SnGe in F-43m | r²SCAN | cell volume (8 atoms): 230.2 Å³ | volume per atom: 28.78 Å³
Pt6S5Br2 in I-4m2, #119 | HSE06+D3 | unit-cell volume (Z = 2): 508.0 Å³
titanium nickel silicide Ti2NiSi2 in P4/mbm, #127 | HSE | unit cell volume (10 atoms): 136.2 Å³ | volume per atom: 13.62 Å³
Nb-W-Co compound Nb5W4Co in P4/mmm, #123 | r²SCAN | cell volume (10 atoms): 163.4 Å³
YTaAl4 in F-43m | SCAN | unit cell volume (24 atoms): 421.9 Å³
TiVCo4Ge2 in P4/mmm | r²SCAN | volume of the unit cell (8 atoms): 95.84 Å³
Ga3BN4 in P-43m | TPSS | volume of the unit cell: 79.74 Å³ | number of formula units Z: 1
Ca2TiS2Se2 in I4/mmm | GGA-PBEsol | cell volume V: 315.7 Å³ | number of formula units Z: 2